DFT results

compound; symmetry; method; result
intermetallic NbCrPt14; P-1, triclinic; SevenNet-0 (machine-learned potential); unit cell volume (Z = 1) 250.4 Å³
CsTa3O6(SeO3)2; P-3m1, trigonal; DFT (PBE); "unit cell volume 297.9 Å³; number of formula units Z 1; volume per atom 16.55 Å³"
α-SrCN2; -; r2SCAN meta-GGA; unit cell volume (16 atoms) 266.7 Å³
Au2GaAlO4; P-6m2; r2SCAN meta-GGA; "unit cell volume 185.2 Å³; number of formula units Z 2"
strontium gadolinium molybdenum oxide Sr2GdMoO6; P2_1/c, monoclinic; r2SCAN meta-GGA; "unit cell volume 282.6 Å³; number of formula units Z 2"
PbFCl-type ZrOS; -; r²SCAN+rVV10; "unit cell volume 82.08 Å³; number of atoms in the cell 6"
IrRu7Ge2Si6; Pm, monoclinic; r2SCAN meta-GGA; "unit cell volume 220.5 Å³; number of formula units Z 1"
tungsten tantalum silicide WTaSi2; P-6m2, hexagonal; DFT-LDA; "unit cell volume 59.54 Å³; number of atoms in the cell 4"
magnesium sulfide MgS; F-43m, cubic; DFT-LDA; "unit cell volume 175.5 Å³; number of atoms in the cell 8; volume per atom 21.94 Å³"
potassium lead tin oxide K2PbSnO3; R3m, rhombohedral; r2SCAN meta-GGA; "unit cell volume (hexagonal axes) 462.0 Å³; number of atoms in the cell 21; volume per atom 22.00 Å³"
SrZrAg2Zn2; P-3m1; r2SCAN meta-GGA; "unit cell volume 132.1 Å³; number of atoms in the cell 6; volume per atom 22.02 Å³"
Hg2STe; Pmmn; MACE-MPA-0 (machine-learned potential); unit cell volume (8 atoms) 206.7 Å³
gold indium antimonide Au2In2Sb; P-3m1, trigonal; r2SCAN meta-GGA; "unit cell volume 120.6 Å³; number of formula units Z 1"
LiCd5O3F5; R3m, rhombohedral; DFT (PBEsol); unit cell volume (hexagonal axes, 42 atoms) 625.6 Å³
Ti3Co2NiSi3; Amm2; DFT (PBEsol); unit cell volume (Z = 2) 227.5 Å³
intermetallic Ta4Mn; I4/m, tetragonal; r²SCAN+rVV10; "unit cell volume 164.0 Å³; number of atoms in the cell 10"
titanium molybdenum sulfide TiMoS4; P-6m2, hexagonal; rev-vdW-DF2; "unit cell volume 110.1 Å³; number of formula units Z 1"
intermetallic NbAuAl; P6_3/mmc, hexagonal; HSE06 hybrid DFT; "unit cell volume (6 atoms) 99.70 Å³; volume per atom 16.62 Å³"
NaVTeO6; R3, rhombohedral; r²SCAN+U; "unit cell volume (hexagonal axes) 304.6 Å³; number of formula units Z 3"
cesium rubidium plutonium chloride CsRb2PuCl8; P2/m, monoclinic; r²SCAN+rVV10; unit cell volume (Z = 1) 432.1 Å³
ordered In0.2Al0.4Ga0.4Sb; P1, triclinic; r2SCAN meta-GGA; "unit cell volume 606.1 Å³; number of atoms in the cell 20"
tantalum chromium nitride TaCrN2; P3m1, trigonal; r2SCAN meta-GGA; unit cell volume (4 atoms) 47.62 Å³
thallium copper tin sulfide Tl2Cu2SnS4; Ibam, orthorhombic; r²SCANh; "unit cell volume 828.7 Å³; number of formula units Z 4"
intermetallic NiAuCo3In; P-6m2, hexagonal; TM; "unit cell volume 80.53 Å³; number of atoms in the cell 6"
GaAsHBr; P3m1, trigonal; r²SCAN+rVV10; unit cell volume (4 atoms) 90.08 Å³
Sc6Fe3Zn3BC2; C2/m, monoclinic; r2SCAN meta-GGA; "unit cell volume 459.0 Å³; number of formula units Z 2; volume per atom 15.30 Å³"
Sr2CuO2Cl2; I4/mmm; r2SCAN meta-GGA; "unit cell volume 247.5 Å³; number of formula units Z 2; volume per atom 17.68 Å³"
SnGe5C2; Pmm2; GFN1-xTB (tight binding); "unit cell volume 149.0 Å³; number of formula units Z 1"
hexagonal ZnSe; -; r²SCAN+rVV10; unit cell volume (4 atoms) 89.80 Å³
Bi2AlS4Cl; C2/m, monoclinic; DFT (PBEsol); unit cell volume (Z = 2) 354.5 Å³
intermetallic Sc5Ag4Cd; P4/mmm, tetragonal; DFT (PBEsol); unit cell volume (10 atoms) 197.3 Å³
Mg2SnS4; I-4; r2SCAN meta-GGA; "unit cell volume (Z = 2) 346.5 Å³; volume per atom 24.75 Å³"